1L-SnO in contact with CoSi2 (111) was studied in r²SCAN+rVV10 (remark: the sheet didn't stay whole), where its unrelaxed W_sep equals 1.248 J m⁻², its interfacial separation d_int equals 2.28 Å, its contact work function equals 5.321 eV and its change in vacuum level upon adsorption of the 2D material equals -1.632 eV.
Within r²SCAN, FeCoGe4 (Cmmm) (remark: metallic, and in good metals electrons carry most of the heat) is found to have a ratio of bulk to shear moduli (K/G) of 1.92, a compressional wave velocity of 5.44 km s⁻¹, a v_t of 3.02 km s⁻¹, an average sound speed v_avg of 3.36 km s⁻¹, a Debye temperature θ_D of 392 K and a minimum phonon thermal conductivity of 0.98 W/m·K.